DFT results

PdPt5Te12 (C2/m) by r²SCAN+rVV10 => states at the Fermi level per eV per atom of its element (Pd 4d) 0.58, states at the Fermi level per eV per atom of its element (Pt 5d) 0.21, states at the Fermi level per eV per atom of its element (Te 5s) 0.021, states at the Fermi level per eV per atom of its element (Te 5p) 0.37